When Ni4GeSi3 (Pm) is calculated with SevenNet-0 (machine-learned potential), the volume of the conventional unit cell is 100.5 Å³ and the number of atoms in the cell is 8.
When HfZr₅In₃N₃ (Cm) is calculated with PET-OMat-S (machine-learned potential), the volume of the conventional unit cell is 421.6 Å³ and the number of formula units Z is 2.
When V₂CP MAX phase (P6₃/mmc) is calculated with DFT (r2SCAN), the volume of the conventional unit cell is 88.16 Å³ and the number of atoms in the cell is 8.
We ran HSE06+D3 on HgBr (I4/mmm) and found that its volume of the conventional unit cell is 255.2 Å³, its number of atoms in the cell is 8 and its volume per atom is 31.90 Å³.
We ran DFT (r2SCAN) on MoIr (P4/mmm) and found that its volume of the conventional unit cell (2 atoms) is 29.62 Å³.
We ran SevenNet-0 (machine-learned potential) on NbN (Fm3̄m) and found that its volume of the conventional unit cell is 88.27 Å³, its number of formula units Z is 4 and its volume per atom is 11.03 Å³.
When Ta7Cr6 (R-3m) is calculated with DFT (r2SCAN), the volume of the conventional unit cell (hexagonal axes) is 594.4 Å³, the number of atoms in the cell is 39 and the volume per atom is 15.24 Å³.
We ran DFT (r2SCAN) on Sr₃Ga₂P₄ (C2/c) and found that its volume of the conventional unit cell is 898.2 Å³, its number of formula units Z is 4 and its volume per atom is 24.95 Å³.
We ran r2SCAN+rVV10 on GaRhSe₃ (R3m) and found that its volume of the conventional unit cell (hexagonal axes) is 327.0 Å³, its number of formula units Z is 3 and its volume per atom is 21.80 Å³.
When BaPdH2Cl8 (P-1) is calculated with r2SCAN+rVV10, the volume of the conventional unit cell (12 atoms) is 262.2 Å³.
When La2YHfN4 (P2/m) is calculated with DFT (r2SCAN), the volume of the conventional unit cell is 122.7 Å³, the number of atoms in the cell is 8 and the volume per atom is 15.34 Å³.
When MnSe (Fm3̄m) is calculated with DFT (PBE), the volume of the conventional unit cell (Z = 4) is 156.2 Å³.
When Ag₇Mg (P6̄m2) is calculated with DFT (r2SCAN), the volume of the conventional unit cell is 138.9 Å³, the number of formula units Z is 1 and the volume per atom is 17.36 Å³.
When ordered La₃GeSe₀.₅S₁.₅ (C2/m) is calculated with r2SCAN+rVV10, the volume of the conventional unit cell is 664.3 Å³, the number of atoms in the cell is 24 and the volume per atom is 27.68 Å³.
We ran TM on NiIn₂ (Fm3̄m) and found that its volume of the conventional unit cell is 229.6 Å³ and its number of formula units Z is 4.
We ran DFT (r2SCAN) on SrCu₂S₂ (I4₁/amd) and found that its volume of the conventional unit cell (20 atoms) is 442.0 Å³.
We ran DFT (PBE) on BaCaTi₂O₆ (P4/mmm) and found that its volume of the conventional unit cell is 123.4 Å³ and its number of formula units Z is 1.
When CaSn₂Te₃ (Immm) is calculated with DFT (LDA), the volume of the conventional unit cell is 364.9 Å³ and the number of atoms in the cell is 12.
When BaSrMgS₂Br₂ (Cmcm) is calculated with DFT (PBEsol), the volume of the conventional unit cell is 765.6 Å³, the number of atoms in the cell is 28 and the volume per atom is 27.34 Å³.
When PtAg₅ (C2/m) is calculated with DFT (PBEsol), the volume of the conventional unit cell (Z = 2) is 195.0 Å³.
We ran MACE-MPA-0 (machine-learned potential) on Pb₃Sn₂CdTe₆ (C2/m) and found that its volume of the conventional unit cell (24 atoms) is 801.2 Å³.
When AgBiSBr₂ (Cmcm) is calculated with optB86b-vdW, the volume of the conventional unit cell is 518.2 Å³ and the number of atoms in the cell is 20.
We ran DFT (PBE) on Ti₅VSn₃ (P6₃/mcm) and found that its volume of the conventional unit cell is 326.2 Å³, its number of formula units Z is 2 and its volume per atom is 18.12 Å³.
When Sc₂Pt₆B (Fm3̄m) is calculated with AM05, the volume of the conventional unit cell is 536.2 Å³, the number of formula units Z is 4 and the volume per atom is 14.89 Å³.